Computed values

* RuV₅ (Cmmm): PET-OMAD-S (machine-learned potential) elastic Debye temperature 394.2 K
* SnFeNi₂O₆ (R3): r2SCAN+U (remark: metallic, and in good metals electrons carry most of the heat) bulk over shear modulus 2.66, longitudinal sound speed 6.85 km/s, transverse sound speed 3.43 km/s, mean sound speed 3.85 km/s, Debye temperature 526 K, minimum lattice thermal conductivity 1.6 W/(m K)
* NiGa2O4 (Imma): r2SCAN+U elastic constant (C11) 336 GPa, elastic constant (C12) 116 GPa, elastic constant (C13) 170 GPa, elastic constant (C22) 361 GPa, elastic constant (C23) 164 GPa, elastic constant (C33) 309 GPa
* SiGe(110) (F4̄3m) on BiI₃(011̄2) (R3̄): r2SCAN+rVV10 with HSE06 band edges valence offset (film less substrate) 1.46 eV
* NaCaFeF6 (P321): r2SCAN+U formation energy -3.28 eV/atom
* Al₂Ni₄MnGe(112̄0) slab (R3̄m): r2SCAN surface energy 1.49 J/m2
* SrAuO2 (C2/m), -0.5% uniaxial strain along [010]: PET-OMAD-S (machine-learned potential) volume 15.4 Å³/atom
* RhWNb₆ (I4/mmm): r2SCAN interband ε2 (0.5 eV) 111, interband ε2 (0.75 eV) 80, interband ε2 (1 eV) 62, interband ε2 (1.25 eV) 51, interband ε2 (1.5 eV) 39, interband ε2 (2 eV) 28
* CuPt₂Ti (Pmmn): r2SCAN unscreened plasma energy of free electrons 4.68 eV, least unscreened plasma energy over polarisations 3.34 eV, lowest plasmon 23.77 eV, sunlight absorbed by an opaque piece 41 %, daylight through a 10 nm film 15 %, width of hyperbolic range 0.00 eV
* a-SiO₁.₇₁N₀.₁₉/GaN heterojunction: dielectric-dependent PBE0 (remark: a learned potential made the glass) calculated insulator gap 8.55 eV
* Th2AlSi2 (Immm): r2SCAN states at the Fermi level 0.50 per eV per atom
* Rb₂GeBr₃Cl₂I (Cm), Cm configuration, 50% heteroatomic pairs: HSE06 (remark: doubtful: it includes the strain energy of another functional's geometry) energy relative to the Cm order with 60% unlike pairs 1.550 meV/atom
* Al₈Pd₃Y₃ (C2/m): r2SCAN mean Bader basin volume (Y) 15.8 Å³, mean Bader basin volume (Pd) 30.2 Å³, mean Bader basin volume (Al) 15.0 Å³
* ZrRb₂ClBr₅ (I4mm): r2SCAN formation energy -2.04 eV/atom
* Co₂K₃Cl₈ (P1̄): HSE06 sizes of the largest moments within atomic spheres (Co) 2.77 μB, sizes of the largest moments within atomic spheres (Cl) 0.11 μB
* OsMnNa₂O₆ (I4/m): r2SCAN+U site moments (Mn) 3.29 μB, site moments (Os) -0.20 μB
* ZnK₂S₂ (Ibam): PBEsol volume 25.6 Å³/atom
* y-YPS, Y-site Sc, on 1 of 8 sublattice sites: r2SCAN (remark: doubtful: the cell isn't fully relaxed) substitution energy 0.88 eV
* TlMoH2Cl8 (P-1): r2SCAN+U+rVV10 energy above hull 73 meV/atom, density 3.56 g/cm³, formation energy with spin-orbit coupling -0.832 eV/atom
* Ac3Mg2TaO9 (P-3m1): r2SCAN calculated band gap 3.98 eV
* PuLi₂Cs₂Te₄ (C2/m): r2SCAN+rVV10 calculated least direct gap 0.48 eV
* CuCa₂Sr (Cmcm): r2SCAN reflectance (450 nm) 57 %, reflectance (550 nm) 73 %, reflectance (633 nm) 74 %, reflectance (650 nm) 73 %
* PdAgF₅(110) slab (Immm), terminated by a half-occupied layer of F over F and AgPdF₂: r2SCAN surface energy 0.30 J/m2
* erbium trihydroxide (Er(OH)₃) (P6₃/m), (112̄0) surface plane, terminated by 2 H over O and O, from the bulk band edges: HSE06 (remark: 4f levels left out) surface electron affinity 1.04 eV
* SnCa₃ (P6₃/m): r2SCAN interband ε2 (3 eV) 10, interband ε2 (5 eV) 4.7
* BaInGeF (P4/nmm): r2SCAN+rVV10 wavelength (dip in reflectance) 470 nm, reflectance (dip in reflectance) 43 %
* silver aluminium diselenide (AgAlSe₂) (P4̄m2), Ag-site Pb, on 1 of 8 sublattice sites: PBEsol+D3(BJ) (remark: doubtful: it includes the strain energy of another functional's geometry) substitution energy 1.40 eV
* Zn₃AuSr (Fmm2): PBEsol lattice constant a 6.014 Å, lattice constant b 6.029 Å, lattice constant c 11.09 Å, density 7.944 g/cm³, mean distance to the nearest neighbour 2.702 Å, mean distance from Zn to its 4 nearest neighbours 2.579 Å
* Na2LiMnH6 (Fm-3m): r2SCAN formation energy -0.24 eV/atom
* ZrK₄Te₄ (P4₂/nmc): r2SCAN+rVV10 volume 41.4 Å³/atom
* Cd₄PbS₃Se₂ (Imm2): PBEsol formation energy -0.53 eV/atom
* RbMgPdCl6 (C2): HSE06 sizes of the largest moments within atomic spheres (Pd) 0.55 μB, sizes of the largest moments within atomic spheres (Cl) 0.14 μB